First-principles data

formula & space group & system & method & remark & result \\
\hline
AgSbSe$_2$F$_6$ & C2/c & - & r²SCAN & - & electrons per atom (filled shells, Ag 4d) 9.9; band centre from the valence band top (filled shells, Ag 4d) -1.75 eV; electrons per atom (filled shells, Sb 5s) 0.6; band centre from the valence band top (filled shells, Sb 5s) -10.28 eV; electrons per atom (filled shells, Sb 5p) 0.8; band centre from the valence band top (filled shells, Sb 5p) -7.12 eV \\
C$_6$H$_{16}$CoN$_{10}$O$_8$ & P-1 & - & r²SCAN+rVV10 & - & Curie Weiss temperature -0.45 K \\
half-Heusler RhScTe & - & - & the RPA on a second structure type (on r²SCAN's orbitals) & - & relative energy of the PbFCl-type form by the RPA 193 meV per atom; absolute RPA energy difference from the PbFCl-type form 193 meV per atom \\
Sn$_4$Pt & P4/nbm & - & r²SCAN & - & bulk modulus 69 GPa \\
Zr$_2$TiS$_3$Se$_3$ & P3m1 & - & rVV10 & - & volume 23 Å³/atom \\
TiRb$_2$TeO$_6$ & R3 & - & r²SCAN+rVV10 & - & bulk modulus 77 GPa \\
AlGaSe$_2$ & P-6m2 & biaxially strained by -3% in the (0001) plane & r²SCAN+rVV10 & - & hole mass (harmonic mean over directions) 0.435 m_e; median energy of the optical transitions 5.490 eV; energy relative to the unstrained cell 18.36 meV/atom; mean in-plane stress, positive in tension -4.151 GPa \\
Ba2MgMoO6 & Fm-3m & K on Ba's site & r²SCAN with HSE06 band edges & - & zero phonon line (electron capture at charge 0) 2.70 eV; relaxation energy (electron capture at charge 0) 1.17 eV; mean phonon energy (electron capture at charge 0) 49 meV; lower bound on the Huang Rhys factor (electron capture at charge 0) 23.7; classical barrier to nonradiative capture (electron capture at charge 0) 0.50 eV; emission peak if radiative (electron capture at charge 0) 1.53 eV \\
Ga$_2$Fe$_2$S$_5$ & P-3m1 & 2D sheet, 1-layer slab & r²SCAN+rVV10 & not the ground state & cleavage energy 0.3 J/m2 \\
Mg$_3$N$_2$ & R-3c & T = 600 K & r²SCAN & - & lattice thermal conductivity 7.8 W/(m K); isotopically pure lattice thermal conductivity 7.9 W/(m K); lattice thermal conductivity in 100 nm grains 6.2 W/(m K); lattice thermal diffusivity 2.4 mm²/s; isochoric heat capacity 3.20 MJ/(m³ K); heat capacity weighted anharmonic linewidth percent of frequency 2.4 \\
Sc6SiP2Te3 & C2/m & - & r²SCAN & - & plasma frequency 3.38 eV; rms Fermi velocity 5.23 ×10⁵ m/s; resistivity times mean free path 23.3 ×10⁻¹⁶ Ω m²; lowest plasma frequency 2.21 eV; highest plasma frequency 3.93 eV; resistivity times mean free path along best axis 17.1 ×10⁻¹⁶ Ω m² \\
C26H28CoN2O10 & P-1 & - & r²SCAN+rVV10 & - & volume 9 Å³/atom \\